Computed values

formula & symmetry & case & method & remark & result & measured \\
\hline
MgZn$_4$Al$_2$ & I4/mmm, tetragonal & - & DFT-r2SCAN & - & electric field gradient (EFG) V$_{zz}$ at magnesium nuclei 0.55 ×10²¹ V/m²; electric field gradient asymmetry η at the magnesium nucleus 0.00; Mg quadrupolar coupling magnitude 2.64 MHz; frequency of the uppermost Mg NQR line 0.793 MHz; electric field gradient (EFG) V$_{zz}$ at zinc nuclei -1.14 ×10²¹ V/m²; electric field gradient asymmetry η at the zinc nucleus 0.30 & - \\
AuScO3 & Cmmm & - & r2SCAN with spin–orbit coupling & - & E$_g$ (r2SCAN+SOC) 1.00 eV & - \\
Ga$_2$Al$_2$AsSb$_3$ & Cm, monoclinic & on the lattice of Ga2Al2PSb3 & DFT-PBEsol & - & wavenumber of the lowest-lying optical phonon at the Brillouin zone centre (negative if imaginary) 42.62 cm-1 & - \\
SrGe$_4$O$_9$ & P321, trigonal & at 300 K & DFT-r2SCAN & - & cubic anharmonicity of the forces at classical thermal amplitudes as a percentage of the harmonic term 13; four-phonon percentage of the total scattering rate of heat-carrying phonons 15; percentage contribution of tunneling to thermal conductivity 31 & - \\
Ba$_4$SrS$_5$ & Immm, orthorhombic & at 300 K & r2SCAN+rVV10 & - & κ$_{lat}$ 5.0 W/(m K); isotopically pure κ$_{ph}$ 5.0 W/(m K); lattice thermal conductivity at a grain size of 100 nm 2.7 W/(m K); lattice contribution to the thermal diffusivity 4.0 mm²/s; isochoric volumetric heat capacity 1.26 MJ/(m³ K); heat-capacity-weighted anharmonic phonon linewidth as a percentage of frequency 2.3 & - \\
KFeGe2O6 & C2/c & - & r2SCAN+U & - & nearest-neighbour Ge–O distance 1.73 Å; nearest-neighbour Fe–O distance 1.98 Å; nearest-neighbour K–O distance 2.65 Å & - \\
MgZrAu4 & C2/m & - & DFT-r2SCAN & - & bare Drude plasma energy 4.40 eV; lowest unscreened intraband plasma energy over electric-field directions 3.58 eV; first (lowest) plasmon energy 10.70 eV; fraction of incident sunlight absorbed by an opaque specimen 48 %; luminous transmittance of a 10 nm thick film 25 %; spectral width of the indefinite-permittivity range 0.00 eV & - \\
amorphous Al60La25Hf15 oxide & - & - & r2SCAN+rVV10 & a learned potential made the glass & gravimetric density 5.186 g/cc; Young's modulus 118.670 GPa; average cation coordination 5.446; mean nearest-neighbour bond distance 2.100 Å; formation energy per atom (E$_{form}$) -3.456 eV per atom & - \\
RbNbAsO$_5$Cl & P4/nmm, tetragonal & neutral chlorine vacancy ($\mathrm{V_{Cl}}$), 36-atom cell & DFT-r2SCAN & - & max. displacement of host atoms 0.325 Å & - \\
TaPd$_2$ & Immm, orthorhombic & +3.6% biaxial strain in the (001) plane & optPBE-vdW & doubtful: the average over energy may be far from the value at the Fermi level itself, and can even change the other way & D(E) averaged from about 0.2 eV below to about 0.2 eV above E$_F$ 0.656 states/eV per atom & - \\
Mg2SeS & I-42d & electrons & r2SCAN with spin–orbit coupling & - & thermopower S with 1e+18 carriers/cm³ at 900 K -476 uV/K; thermopower S with 1e+19 carriers/cm³ at 900 K -285 uV/K; thermopower S with 1e+20 carriers/cm³ at 900 K -147 uV/K & - \\
LuNiAl & P$\bar{6}$2m, hexagonal & - & DFT-r2SCAN & - & shear modulus 38 GPa; Young's modulus 101 GPa & - \\
HoHg(111) contact to Se(10$\bar{1}$0) & - & - & r2SCAN+rVV10 with HSE06 band edges & this method failed a lab check: a barrier's change between two metals on one substrate; 4f levels left out & barrier height Φ$_{Bn}$ 0.430 eV; barrier height Φ$_{Bp}$ 1.15 eV & - \\
Pd$_5$Au$_2$Sb & C2/m, monoclinic & neutral oxygen interstitial ($\mathrm{O_{i}}$), 32-atom cell & DFT-r2SCAN & - & D(E) averaged from about 0.4 eV below to about 0.4 eV above E$_F$ 0.412 states/eV per atom & - \\
Au$_2$SbSe$_3$ & P1, triclinic & - & r2SCAN+rVV10 & - & formation enthalpy -0.09 eV per atom & - \\
In$_3$GaN$_4$ & Cm, monoclinic & - & r2SCAN with spin–orbit coupling & The undoped crystal's own electrons and holes change the coefficient by 10 μV/K or more up to 10¹⁹ per cm³ at 600 K and up to 10²⁰ at 900 K, and the second set's often at heavier doping and lower temperature too. Those values, of which some even have their sign reversed, hang on the gap, and on giving electrons and holes the same relaxation time. r2SCAN usually makes a gap too narrow. HSE06 gives these bands a gap of 1.02 eV & undoped conductivity-to-relaxation-time ratio in the third most conductive principal direction at 300 K 0.0027 ×10¹⁸ per Ω m s; undoped conductivity-to-relaxation-time ratio in the third most conductive principal direction at 600 K 0.19 ×10¹⁸ per Ω m s; undoped conductivity-to-relaxation-time ratio in the third most conductive principal direction at 900 K 0.88 ×10¹⁸ per Ω m s & - \\
Sr$_2$TmBiO$_6$ & P2$_1$/c, monoclinic & - & r2SCANh & - & static k value 17.4 & - \\
InGaSn$_5$ & P4/mmm, tetragonal & - & DFT-r2SCAN & - & formation enthalpy 0.19 eV per atom & - \\
Y2CuAgSe4 & Pm & +1.2% biaxial strain in the (001) plane & DFT-r2SCAN & - & mean atomic volume 25.0 Å3/atom & - \\
MgHgPb$_2$As$_3$P & P1, triclinic & on the lattice of MgHgSn2As3P & PET-OMAD-S+D3(BJ) (machine-learned potential) & - & wavenumber of the lowest-lying optical phonon at the Brillouin zone centre (negative if imaginary) 24.84 cm-1 & - \\
Si$_2$ON$_2$ & Cmc2$_1$, orthorhombic & molybdenum interstitial ($\mathrm{Mo_{i}}$) & r2SCAN with HSE06 band edges & further charges may be stable & number of unpaired electrons (q = +3) 1; number of unpaired electrons (q = +2) 2; number of unpaired electrons (q = 0) 2; number of unpaired electrons (q = -1) 1; number of unpaired electrons (q = -3) 1 & - \\
W$_5$Pt$_3$ (2 2 1) & Cmmm, orthorhombic & - & DFT-r2SCAN & - & electron work function 5.15 eV & - \\
ZrFeH & Pmma & - & r2SCAN+rVV10 & - & net spin moment 0.35 μB per atom & - \\
Cs$_2$GeF$_4$ & P2$_1$/m, monoclinic & - & DFT-r2SCAN & - & electron density-of-states effective mass 4.0 m0; N$_C$ (300 K) 2e+20 per cm³; ΔE to next CB 0.00 eV; m$_h$* 13 m0; m$_{dh}$* 14 m0; N$_v$ at 300 K 1.3e+21 per cm³ & - \\
Pd$_3$Cu$_3$Ga$_2$ & Pmmm, orthorhombic & neutral gallium vacancy ($\mathrm{V_{Ga}}$) & DFT-r2SCAN & - & net magnetic moment of the vacancy supercell relative to the pristine supercell 0.00 Bohr magnetons & - \\
C17H17N3O4 & P1 & - & r2SCAN+rVV10 & - & energy above the hull (EAH) 166 meV atom⁻¹; E$_{coh}$ per atom 5.05 eV per atom; volumetric mass density 1.52 g/cc & - \\
FeH$_2$P$_3$O$_{10}$ & P2$_1$/c, monoclinic & - & r2SCAN+U & - & net spin moment 0.00 μB per atom & - \\
BeCdGe$_2$As$_4$ (1 0 0) & I$\bar{4}$2m, tetragonal & - & r2SCAN+rVV10 & - & surface energy per unit area 0.90 J m⁻² & - \\
Ho$_3$Hf$_5$Os$_8$ & Pm$\bar{3}$m, cubic & - & DFT-r2SCAN & - & mean atomic volume 17.7 Å3/atom & - \\
VNi$_3$Pt$_{12}$ & P4/mmm, tetragonal & - & DFT-r2SCAN & - & size of the spin moment per vanadium atom with spin-orbit interaction included 1.44 Bohr magnetons; size of the spin moment per nickel atom with spin-orbit interaction included 1.02 Bohr magnetons & - \\
K2NiF4-type Ca$_2$SiO$_4$ & I4/mmm, tetragonal & +1.5% shear strain between [001] and [100] & HSE06+BSE & - & refractive index at λ = 589 nm from the Bethe–Salpeter equation 1.966 & unstrained Ca2SiO4 (larnite): refractive index 1.715 (at 589 nm, single tabulated value) \\
Y2FeB & R3m & - & r2SCAN+rVV10 & - & incompressibility 60 GPa & - \\